DFT results

When RbTmSnBr6 (P312) is calculated with r2SCAN+rVV10, the enthalpy of formation is -1.66 eV/atom. We ran r2SCAN on HfV6Rh (P4/nmm) and found that its enthalpy of formation is -0.18 eV/atom. We ran r2SCAN on NbCo8 (I4/mmm) and found that its enthalpy of formation is 0.06 eV/atom. When rhombohedral CuInO (R-3m) is calculated with vdW-DF-cx (remark: doubtful: it includes the strain energy of another functional's geometry), the enthalpy of formation is -0.37 eV/atom.